## IrRhIn2 (space group P4/mmm)
hybrid DFT (HSE06) results
unit cell volume: 65.99 Å³
number of formula units Z: 1

## Ag2CdSiTe4 (space group Fmm2)
hybrid DFT (HSE06) results
unit cell volume (32 atoms): 1014 Å³
volume per atom: 31.69 Å³

## Sb2Te2O7 (space group C2/m)
DFT (r2SCAN) results
unit cell volume (Z = 2): 362.2 Å³

## TaV3Pt4 (space group Pmm2)
DFT (r2SCAN) results
unit cell volume: 120.5 Å³
number of atoms in the cell: 8

## rutile CrO2 (space group P4_2/mnm)
DFT (PBEsol) results
unit cell volume (6 atoms): 55.68 Å³
volume per atom: 9.280 Å³

## PbSi5 (space group Fmm2)
PET-OMat-S (machine-learned potential) results
unit cell volume: 1182 Å³
number of formula units Z: 8

## InSbSe2Te (space group R3m)
PBE+D3(BJ) results
unit cell volume (hexagonal axes, Z = 3): 411.1 Å³
volume per atom: 27.41 Å³

## CsCu4TeSe2 (space group P4/mmm)
DFT (r2SCAN) results
unit cell volume (Z = 1): 175.9 Å³

## Nb5ZrN6 (space group P-3m1)
DFT (PBE) results
unit cell volume (Z = 1): 131.9 Å³
volume per atom: 10.99 Å³

## A-type Pr2O3 (space group P-3m1)
revPBE+D3 results
unit cell volume (Z = 1): 79.75 Å³

## Cr2C (space group Pbcn)
DFT (r2SCAN) results
unit cell volume: 126.7 Å³
number of atoms in the cell: 12

## Co2B (space group I4/mcm)
DFT (PBE) results
unit cell volume: 104.4 Å³
number of atoms in the cell: 12

## BaLaO6I (space group P312)
DFT (r2SCAN) results
unit cell volume: 159.9 Å³
number of atoms in the cell: 9

## Cs2Pu3O8(SeO3)2 (space group P-1)
DFT (r2SCAN) results
unit cell volume: 405.3 Å³
number of atoms in the cell: 21

## TlCdSbBr6 (space group P312)
DFT (r2SCAN) results
unit cell volume: 326.1 Å³
number of atoms in the cell: 9

## RbSr(CO3)F (space group P-6m2)
DFT (r2SCAN) results
unit cell volume: 116.2 Å³
number of atoms in the cell: 7

## MoGe2 (space group P6222)
hybrid DFT (HSE06) results
unit cell volume: 133.4 Å³
number of atoms in the cell: 9

## CrB-type PrNi
r2SCAN0 results
unit cell volume: 177.6 Å³
number of formula units Z: 4
volume per atom: 22.20 Å³

## Tl2HfCl4Br2 (space group C2/m)
PET-OMat-S (machine-learned potential) results
unit cell volume: 600.6 Å³
number of atoms in the cell: 18

## Re2SSe3 (space group P3m1)
PBE+D3(BJ) results
unit cell volume: 110.4 Å³
number of formula units Z: 1

## Pd4AuZn5 (space group P4/mmm)
DFT (PBEsol) results
unit cell volume (10 atoms): 140.4 Å³

## GaGeO3 (space group P-31m)
r2SCANh results
unit cell volume (10 atoms): 123.2 Å³

## ZnHfN2 (space group R-3m)
DFT (r2SCAN) results
unit cell volume (hexagonal axes, Z = 3): 165.5 Å³

## NbFeP (space group Pnma)
hybrid DFT (HSE06) results
unit cell volume: 148.0 Å³
number of atoms in the cell: 12
volume per atom: 12.33 Å³